When SrCa(O2)2 (C2) is calculated with AMSET without the carriers' screening of phonons (r²SCAN's bands fitted to HSE06's, with spin-orbit coupling), the electron mobility at 900 K (AMSET) is 1 cm² V⁻¹ s⁻¹, the AMSET power factor at 900 K and optimal electron doping is 3.5 μW/(cm K²), the AMSET thermopower at n = 10¹⁹ cm⁻³ and T = 900 K is -539 μV K⁻¹, the maximum figure of merit zT under electron doping at 900 K using an assumed lattice thermal conductivity is 0.27, the AMSET electron mobility along the second-best axis at 900 K is 0.0 cm² V⁻¹ s⁻¹ and the inverse electron lifetime due to polar phonons in the impurity-free crystal at 900 K is 1190.1 per ps.

We ran AMSET without the carriers' screening of phonons (r²SCAN's bands fitted to HSE06's, with spin-orbit coupling) on SnGeSeS (Pmc21) (temperature: 900, bands: hse06, carriers: electrons, doping: 19) and found that its electron mobility at 900 K (AMSET) is 20 cm² V⁻¹ s⁻¹, its AMSET electron mobility along the second-best axis at 900 K is 23 cm² V⁻¹ s⁻¹, its relative contribution of polar optical phonons to electron scattering in the pure crystal at 900 K is 91 %, its inverse electron lifetime due to polar phonons in the impurity-free crystal at 900 K is 184.2 per ps, its μ_n from AMSET at 900 K and 10¹⁹ electrons/cm³ is 19 cm² V⁻¹ s⁻¹ and its electrical conductivity at an electron concentration of 10¹⁹ cm⁻³ and 900 K (AMSET) is 31 S/cm.